DFT results

Compound & Symmetry & Theory & Result \\
\hline
NbCuTe$_2$ (niobium copper telluride) & P2$_1$/m & SevenNet-0 (machine-learned potential) & conventional cell volume 183.0 Å³; number of formula units Z 2 \\
NaLiBeGeSe$_4$ & I$\bar{4}$ & DFT-HSE06 & conventional cell volume (16 atoms) 369.7 Å³; volume per atom 23.11 Å³ \\
B19 MoIr & - & DFT-PBEsol & conventional cell volume 58.07 Å³; number of formula units Z 2 \\
w-indium mononitride & - & r2SCAN+rVV10 & conventional cell volume (4 atoms) 62.12 Å³ \\